Calculations on Sc3Mg2Co [#65] with DFT (r2SCAN) yield a bulk modulus B of 50 GPa.
Calculations on KCaSbBr2Cl4 [C2] with hybrid DFT (HSE06) yield a formation enthalpy of -1.67 eV atom⁻¹.
With r²SCAN+rVV10, we obtain for CsHgGa2I8 [#147] a hull distance of 64 meV/atom, an atomisation energy per atom of 2.30 eV atom⁻¹, a calculated density of 4.94 g/cm³ and a formation energy with SOC of -0.681 eV atom⁻¹.
With the Boltzmann equation for a metal (on r²SCAN's electron-phonon coupling, with PBEsol's spin-orbit correction), we obtain for HfTaN [P4/nmm] a r2SCAN electron mean free path at 300 K, including any spin-orbit correction of 5.1 nm, a resistivity due to phonon scattering at 300 K, calculated with the r2SCAN functional and any correction for spin-orbit interaction of 28.91 micro-ohm cm, a r2SCAN square-wire resistivity ρ (w = 8 nm, T = 300 K, any SOC correction included) of 43.4 micro-ohm cm, an electron mean free time in the Drude model at 300 K of 7.36 fs, a ρ_max/ρ_min over directions (r2SCAN, SOC-corrected where applicable) of 1.27 and a minimum over directions of the phonon-limited resistivity ρ at 300 K (r2SCAN, with SOC correction if any) of 26.84 micro-ohm cm.
With DFT (r2SCAN), we obtain for NdGa3(BO3)4 [R32] (at 300 K) a lattice thermal conductivity κ_L of an individual 100 nm crystallite along the a axis of 3.9 W/(m·K), a phonon thermal conductivity in the b direction inside one 100 nm grain of 3.9 W/(m·K) and a lattice contribution to the thermal conductivity along c within one grain of size 100 nm of 4.5 W/(m·K).
With r²SCAN+U+rVV10, we obtain for MnIF [#14] a hole effective mass along b of 5.2 mₑ, a hole eff. mass (5° from c) of 5.8 mₑ and a hole effective mass at 5° from the a* axis of 23 mₑ.
Calculations on the (103) surface of CuZn2Au3Si2Te8 [P-4] with DFT (r2SCAN) yield a surface energy γ of 0.31 J/m2.
With DFT (PBEsol), we obtain for MgCu2In2S5 [#8] (+4.5% biaxial strain in the (010) plane, other dimensions held) a lowest optical phonon frequency at Γ (imaginary shown as negative) of 51.19 1/cm.